First-principles data

Calculations on the (100) face of Mn3 Nb5 (#123) (terminated by half a plane of Nb2Mn2, with Nb3Mn beneath) with DFT (r2SCAN) yield an outward displacement of the outermost Nb atoms relative to the slab centre of -0.20 Å and an outward displacement of the outermost Mn atoms relative to the slab centre of -0.37 Å.
With DFT (r2SCAN), we obtain for the (10-11) surface of L11 PtAg (R-3m) (ending in half a plane of Pt over Ag) an outward displacement of the outermost Pt atoms relative to the slab centre of -0.45 Å.
Calculations on the (010) face of Au2 Te2 Y7 (#44) (terminated by half a plane of YTe2, with Y beneath) with DFT (r2SCAN) yield an outward displacement of the outermost Y atoms relative to the slab centre of -0.42 Å and an outward displacement of the outermost Te atoms relative to the slab centre of -0.02 Å.
With DFT (r2SCAN), we obtain for the (110) face of double perovskite NaBa2ReO6 (terminated by 2 O, with NaBa2ReO2 beneath) an outward displacement of the outermost O atoms relative to the slab centre of -0.11 Å.
Calculations on the (110) face of rock-salt scandium monoselenide (#225) (terminated by half a plane of ScSe, with ScSe beneath) with DFT (r2SCAN) yield an outward displacement of the outermost Sc atoms relative to the slab centre of -0.42 Å and an outward displacement of the outermost Se atoms relative to the slab centre of 0.14 Å.
Calculations on the (110) surface of antiperovskite La3InN (Pm-3m) (ending in half a plane of La over LaInN) with r2SCAN+rVV10 yield an outward displacement of the outermost La atoms relative to the slab centre of -0.34 Å.
With r2SCAN+U, we obtain for the (10-1) face of Cu1 Fe1 O6 Y2 (#14) (terminated by 2 O, with O beneath) an outward displacement of the outermost O atoms relative to the slab centre of -0.20 Å.
With DFT (r2SCAN), we obtain for the (0001) surface of WCoP2 (P63/mmc) (ending in half a plane of Co over P) an outward displacement of the outermost Co atoms relative to the slab centre of -0.23 Å.